At the r²SCAN+U level, F5 Na1 O1 Pu1 Rb2 in I4mm, tetragonal shows an electrons per atom (filled shells, O 2p) of 4.7, a band centre from the valence band top (filled shells, O 2p) of -1.77 eV, an electrons per atom (filled shells, F 2p) of 5.6 and a band centre from the valence band top (filled shells, F 2p) of -4.05 eV.

According to DFT (r2SCAN), Al1 C2 S1 Sc4 in P-6m2, hexagonal has an electrons per atom (filled shells, S 3p) of 4.8 and a band centre from the Fermi level (filled shells, S 3p) of -3.82 eV.

At the DFT (r2SCAN) level, Sc7Zr2 in P-31m shows an electrons per atom (filled shells, Sc 3d) of 1.8, a band centre from the Fermi level (filled shells, Sc 3d) of -0.95 eV, an electrons per atom (filled shells, Zr 4d) of 3.3 and a band centre from the Fermi level (filled shells, Zr 4d) of -1.13 eV.

At the DFT (r2SCAN) level, N2 Rh1 Ti4 in Cmcm, orthorhombic shows an electrons per atom (filled shells, Ti 3d) of 2.7, a band centre from the Fermi level (filled shells, Ti 3d) of -2.55 eV, an electrons per atom (filled shells, Rh 4d) of 8.2, a band centre from the Fermi level (filled shells, Rh 4d) of -3.38 eV, an electrons per atom (filled shells, N 2p) of 4.2 and a band centre from the Fermi level (filled shells, N 2p) of -5.22 eV.

At the DFT (r2SCAN) level, La3Ni4Sn2 in C2/m shows an electrons per atom (filled shells, La 5d) of 2.2, a band centre from the Fermi level (filled shells, La 5d) of -2.21 eV, an electrons per atom (filled shells, La 4f) of 0.2, a band centre from the Fermi level (filled shells, La 4f) of -1.56 eV, an electrons per atom (filled shells, Ni 3d) of 8.9 and a band centre from the Fermi level (filled shells, Ni 3d) of -1.74 eV.

According to DFT (r2SCAN), TlCu3S2 in C2/m has an electrons per atom (filled shells, Tl 6s) of 1.9, a band centre from the valence band top (filled shells, Tl 6s) of -5.57 eV, an electrons per atom (filled shells, Tl 6p) of 1.0, an electrons per atom (filled shells, Cu 3d) of 9.7, a band centre from the valence band top (filled shells, Cu 3d) of -2.69 eV and an electrons per atom (filled shells, S 3p) of 4.9.

At the r²SCAN+rVV10 level, La1 Np1 Rb2 Se4 in P2/m, monoclinic shows an electrons per atom (filled shells, Np 5f) of 4.2, a band centre from the valence band top (filled shells, Np 5f) of -0.69 eV, an electrons per atom (filled shells, Se 4p) of 4.8 and a band centre from the valence band top (filled shells, Se 4p) of -2.66 eV.

At the DFT (r2SCAN) level, Pt3 Rh7 in C2/m, monoclinic shows an electrons per atom (filled shells, Rh 4d) of 8.2, a band centre from the Fermi level (filled shells, Rh 4d) of -2.99 eV, an electrons per atom (filled shells, Pt 5d) of 8.8 and a band centre from the Fermi level (filled shells, Pt 5d) of -4.03 eV.

According to r²SCAN+rVV10, C₅H₇Cl₃N₂O in P2₁/c, monoclinic has an electrons per atom (filled shells, C 2p) of 2.4, a band centre from the valence band top (filled shells, C 2p) of -5.73 eV, an electrons per atom (filled shells, H 1s) of 0.5, a band centre from the valence band top (filled shells, H 1s) of -7.13 eV, an electrons per atom (filled shells, O 2p) of 5.0 and a band centre from the valence band top (filled shells, O 2p) of -4.20 eV.

At the DFT (r2SCAN) level, N1 O3 Ra2 U1 in Immm, orthorhombic shows an electrons per atom (filled shells, N 2p) of 4.0 and a band centre from the valence band top (filled shells, N 2p) of -2.42 eV.

According to r²SCAN+rVV10, La5 S12 Zr2 in C2/m, monoclinic has an electrons per atom (filled shells, La 5d) of 1.7, an electrons per atom (filled shells, La 4f) of 0.2, a band centre from the Fermi level (filled shells, La 4f) of -0.98 eV, an electrons per atom (filled shells, Zr 4d) of 2.6, an electrons per atom (filled shells, S 3p) of 4.7 and a band centre from the Fermi level (filled shells, S 3p) of -1.57 eV.

According to r²SCAN+rVV10, Ag2 Cl6 Ru1 Tl1 in R-3, rhombohedral has an electrons per atom (filled shells, Tl 6s) of 1.9, a band centre from the valence band top (filled shells, Tl 6s) of -4.33 eV, an electrons per atom (filled shells, Tl 6p) of 0.8, an electrons per atom (filled shells, Ag 4d) of 9.9, a band centre from the valence band top (filled shells, Ag 4d) of -2.38 eV and an electrons per atom (filled shells, Ru 4d) of 6.6.

At the DFT (r2SCAN) level, Au6 Ga1 Hf2 in C2/m, monoclinic shows an electrons per atom (filled shells, Ga 4p) of 2.5 and a band centre from the Fermi level (filled shells, Ga 4p) of -4.28 eV.

At the DFT (r2SCAN) level, Cu1 Ni1 Ru1 Si1 in F-43m, cubic shows an electrons per atom (filled shells, Ni 3d) of 8.9, a band centre from the Fermi level (filled shells, Ni 3d) of -2.08 eV, an electrons per atom (filled shells, Ru 4d) of 7.7, a band centre from the Fermi level (filled shells, Ru 4d) of -2.83 eV, an electrons per atom (filled shells, Cu 3d) of 9.7 and a band centre from the Fermi level (filled shells, Cu 3d) of -3.08 eV.

At the DFT (r2SCAN) level, La2 Mg1 O8 Ru1 Sr2 in P4/mmm, tetragonal shows an electrons per atom (filled shells, O 2p) of 5.1 and a band centre from the Fermi level (filled shells, O 2p) of -3.12 eV.

According to DFT (r2SCAN), MgZrPtGa in F-43m has an electrons per atom (filled shells, Ga 4p) of 2.7 and a band centre from the Fermi level (filled shells, Ga 4p) of -3.31 eV.

According to r²SCAN+rVV10, Mn2 Nb1 Te3 in P2₁/m, monoclinic has an electrons per atom (filled shells, Te 5p) of 4.5 and a band centre from the valence band top (filled shells, Te 5p) of -3.30 eV.

At the DFT (r2SCAN) level, B2 Cs1 O6 Pa1 in Pmn2₁, orthorhombic shows an electrons per atom (filled shells, B 2p) of 1.0, a band centre from the valence band top (filled shells, B 2p) of -4.29 eV, an electrons per atom (filled shells, O 2p) of 4.8 and a band centre from the valence band top (filled shells, O 2p) of -2.38 eV.

According to DFT (r2SCAN), Co1 Ge1 La1 in Pnma, orthorhombic has an electrons per atom (filled shells, Ge 4s) of 1.4, a band centre from the Fermi level (filled shells, Ge 4s) of -8.64 eV, an electrons per atom (filled shells, Ge 4p) of 3.0 and a band centre from the Fermi level (filled shells, Ge 4p) of -2.65 eV.

At the r²SCAN+rVV10 level, Ge1 Te6 V1 in C2/m, monoclinic shows an electrons per atom (filled shells, Ge 4s) of 1.7, a band centre from the valence band top (filled shells, Ge 4s) of -8.36 eV, an electrons per atom (filled shells, Ge 4p) of 2.4, an electrons per atom (filled shells, V 3d) of 3.9, a band centre from the valence band top (filled shells, V 3d) of -1.74 eV and an electrons per atom (filled shells, Te 5s) of 1.9.

According to r²SCAN+rVV10, Bi3SbSe3 in P21/m has an electrons per atom (filled shells, Bi 6s) of 1.9, a band centre from the valence band top (filled shells, Bi 6s) of -10.61 eV, an electrons per atom (filled shells, Bi 6p) of 2.5, an electrons per atom (filled shells, Sb 5s) of 1.7, a band centre from the valence band top (filled shells, Sb 5s) of -8.82 eV and an electrons per atom (filled shells, Sb 5p) of 3.5.

At the DFT (r2SCAN) level, V6GeAs in Pm-3 shows an electrons per atom (filled shells, V 3d) of 4.1, a band centre from the Fermi level (filled shells, V 3d) of -1.47 eV, an electrons per atom (filled shells, Ge 4s) of 1.3, a band centre from the Fermi level (filled shells, Ge 4s) of -9.71 eV, an electrons per atom (filled shells, Ge 4p) of 3.3 and a band centre from the Fermi level (filled shells, Ge 4p) of -3.57 eV.

According to r²SCAN+rVV10, Ge1 In1 Se1 in R-3m, rhombohedral has an electrons per atom (filled shells, In 5s) of 1.1, a band centre from the valence band top (filled shells, In 5s) of -6.11 eV, an electrons per atom (filled shells, In 5p) of 1.6, an electrons per atom (filled shells, Ge 4s) of 1.3, a band centre from the valence band top (filled shells, Ge 4s) of -8.99 eV and an electrons per atom (filled shells, Ge 4p) of 2.8.

According to DFT (r2SCAN), Ti4Fe3Cu in P4/mmm has an electrons per atom (filled shells, Ti 3d) of 2.9, a band centre from the Fermi level (filled shells, Ti 3d) of -2.01 eV, an electrons per atom (filled shells, Fe 3d) of 6.9, a band centre from the Fermi level (filled shells, Fe 3d) of -1.92 eV, an electrons per atom (filled shells, Cu 3d) of 9.6 and a band centre from the Fermi level (filled shells, Cu 3d) of -3.50 eV.